Computed values

According to LMBJ, GaCdAsSe (R3m, rhombohedral) has a conduction-band effective mass of 0.09 mₑ.
According to r²SCAN, Tl2Cu3(SeO3)6 (P-1) has a Pugh's ratio B/G of 1.71, a longitudinal wave velocity of 3.09 km/s, a transverse speed of sound of 1.77 km/s, a Debye-averaged speed of sound of 1.97 km/s, a θ_Debye of 240 K and a glass limit of κ_lat of 0.62 W/(m K).
At the BEEF-vdW level, Al₄CuYGe₂ (R3̄m, rhombohedral) shows a DOS near EF (about ±0.2 eV) of 0.179 states/eV per atom.
According to r2SCAN and r2SCAN+rVV10, ordered SnSe₁.₅S₀.₅ (Pm, monoclinic) has a frequency of the highest polar LO mode of 307 cm-1.
At the r²SCAN level, the ZnSrO₂ (100) surface (Pna2₁, orthorhombic) (9.4 Å film) (remark: doubtful: it includes the strain energy of another functional's geometry) shows a surface formation energy of 0.78 J m⁻².
At the r²SCAN level, Mg₂BaS₃ (Immm, orthorhombic) shows a single-crystal elastic constant C44 of 40.2 GPa, a single-crystal elastic constant C55 of 23.0 GPa and a single-crystal elastic constant C66 of 37.9 GPa.
According to r²SCAN, Rh₅Co₄ (I4/mmm, tetragonal) has a bare intraband plasma frequency ħω_p of 5.73 eV, a lowest unscreened intraband plasma energy over electric-field directions of 5.46 eV, a lowest plasmon frequency of 9.04 eV, a plasmonic figure of merit −ε′/ε″ at 633 nm of 0.73, a solar absorptance at zero transmittance of 25 % and a daylight transmission at 10 nm thickness of 15 %.
According to r²SCAN, Sn₄Ag₃PdLa₂ (P4̄m2, tetragonal) has a bare intraband plasma frequency ħω_p of 4.37 eV, a lowest unscreened intraband plasma energy over electric-field directions of 3.33 eV, a lowest plasmon frequency of 12.07 eV, a plasmonic figure of merit −ε′/ε″ at 633 nm of 0.18, a solar absorptance at zero transmittance of 41 % and a daylight transmission at 10 nm thickness of 29 %.
According to r2SCAN + SOC, SrSi₇P₁₀ (P1, triclinic) (remark: The undoped crystal's own electrons and holes change the coefficient by 10 μV/K or more up to 10¹⁹ per cm³ at 900 K, and the second set's often at heavier doping and lower temperature too. Those values hang on the gap, and on giving electrons and holes the same relaxation time. r2SCAN usually makes a gap too narrow. HSE06 gives these bands a gap of 1.36 eV) has an intrinsic σ/τ along the most conductive axis at 600 K of 0.00090 ×10¹⁸ per Ω m s, an intrinsic σ/τ along the most conductive axis at 900 K of 0.038 ×10¹⁸ per Ω m s, a relaxation-time-normalized conductivity at 600 K (undoped, second-highest principal value) of 0.00042 ×10¹⁸ per Ω m s, a relaxation-time-normalized conductivity at 900 K (undoped, second-highest principal value) of 0.020 ×10¹⁸ per Ω m s, a smallest principal value of intrinsic σ/τ at 600 K of 0.00033 ×10¹⁸ per Ω m s and a smallest principal value of intrinsic σ/τ at 900 K of 0.018 ×10¹⁸ per Ω m s.
According to r²SCAN, WDyC₂ (Pnma, orthorhombic) has a Vzz at the W nucleus of 19.5 ×10²¹ V/m² and a ηQ(W) of 0.52.
According to r²SCAN, ZnCu₂Pt₅Y₂ (P4/mbm, tetragonal) has a bare plasma frequency ωpl of 3.35 eV, an rms Fermi velocity ⟨v_F²⟩^(1/2) of 4.53 ×10⁵ m/s, a ρ·λ of 21.4 ×10⁻¹⁶ Ω m², a min. plasma freq. of 2.95 eV, a Drude plasma energy (maximum over directions) of 4.04 eV and a ρ × λ (best axis) of 16.5 ×10⁻¹⁶ Ω m².
At the r²SCAN level, Al₁₈Ti₂Mg₃ (Fd3̄m, cubic) shows a first-neighbor distance r(Ti–Al) of 2.60 Å, a shortest Al–Al bond length of 2.73 Å, a first-neighbor distance r(Mg–Al) of 3.13 Å and a shortest Mg–Mg bond length of 3.17 Å.
According to BEEF-vdW, Cs2ZnGe3Se8 (P212121) has a formation energy of -0.68 eV per atom.
At the HSE level, ScSb₂O₄Cl (P4/mmm, tetragonal) (on the lattice of LuSb2O4Cl) shows a calculated minimum direct band gap of 2.425 eV.
At the HSE06 + SOC level, free carriers (electrons) in ilmenite-type NbLiO₃ shows a peak τ-scaled power factor σS²/τ at 300 K of 32 ×10¹⁰ W/(m K² s), a peak τ-scaled power factor σS²/τ at 600 K of 39 ×10¹⁰ W/(m K² s) and a peak τ-scaled power factor σS²/τ at 900 K of 41 ×10¹⁰ W/(m K² s).
According to r²SCAN, Sc2GeCl2 (R-3m) (on the lattice of Y2GeCl2) has a calculated minimum direct band gap of 1.238 eV.